* LaScNi2Al2 (P-3m1): HISS+SOC computed band-gap energy 0.00 eV